Computed values

SevenNet-l3i5 (machine-learned potential) predicts that Ba$_6$SiGeO$_2$ in P4/mmm, #123 has a G$_{VRH}$ of 15.94 GPa, a VRH Young's modulus of 42.05 GPa, a c$_{11}$ of 62.84 GPa, a c$_{12}$ of 26.57 GPa, a c$_{13}$ of 26.64 GPa and a c$_{33}$ of 63.07 GPa.
r²SCAN predicts that LaSnSbO6 in P312 (remark: signs depend on the cell's orientation) has a piezoelectric stress coefficient e$_{14}$ of 0.05 C/m² and a piezoelectric stress coefficient e$_{22}$ of 0.12 C/m².
r²SCAN+rVV10 predicts that YLa$_3$Tl$_4$S$_8$ in R$\bar{3}$m, #166 has a number of 4d electrons per yttrium atom in filled states of 1.7, a number of 3p electrons per sulfur atom in filled states of 4.7 and a mean energy of the filled sulfur 3p states measured from the valence band edge of -2.18 eV.
GGA-PBEsol predicts that TiScN in P3m1, #156 has a lowest ω$_{opt}$(Γ) (< 0 if imaginary) of 228.7 1/cm.
r²SCAN+U predicts that BaV2F7 in P21/c has a hull distance of 0.0 meV/atom and a D$_{calc}$ of 4.53 g cm⁻³.
r²SCAN gives Y5PdSe4 in C2/m a reflectivity (450 nm) of 22 %, a reflectivity (550 nm) of 31 %, a reflectivity (633 nm) of 49 % and a reflectivity (650 nm) of 51 %.
r²SCAN predicts that a (10$\bar{1}$1)-oriented Cd$_4$RbAs$_3$ surface in R$\bar{3}$m, #166 has a specific surface energy of 0.40 J/m2.
r²SCAN gives the 193Ir Mössbauer spectrum of Ir$_3$Co$_2$V$_4$ in C2/m, #12 a mean IS (vs. metallic Ir) of 1.63 mm/s.
r²SCAN gives NbTaGe$_2$As$_2$ in P4mm, #99 a density of electronic states at ε$_F$ of 0.29 per eV per atom.
r²SCAN+rVV10 predicts that AuAc$_4$I$_5$ in C2/m, #12 has a cell volume per atom of 42.4 Å³/atom.
r²SCAN predicts that Pt$_5$La$_2$B in I4mm, #107 has a bulk modulus of 143 GPa.
r²SCAN predicts that TaNi4Al5 in P4/mmm has an electrical resistivity at 300 K of 12.6 micro-ohm cm.
HSE06 + spin-orbit coupling predicts that electrons in SrAl2Ge2O8 in P-3 has a maximum PF/τ at 300 K of 2.8 ×10¹⁰ W/(m K² s), a maximum PF/τ at 600 K of 7.7 ×10¹⁰ W/(m K² s) and a maximum PF/τ at 900 K of 14 ×10¹⁰ W/(m K² s).
r²SCAN gives Mg$_{12}$Ca in I4/mmm, #139 a rigidity modulus of 24.6 GPa, a Young's modulus of 60.3 GPa, a lateral contraction ratio ν of 0.23, a D$_{calc}$ of 1.74 g cm⁻³, a bulk modulus of 36.6 GPa and a universal anisotropic index of 0.13.
r²SCAN+rVV10 gives a (101)-oriented InFe$_2$Hf$_3$ surface in P4/mmm, #123 (11.7 Å film) an average DOS within approximately ±0.2 eV of the Fermi level of 0.664 states/eV per atom.
r²SCAN+U gives Ti5V2O13 in P-1 a bulk modulus of 209 GPa.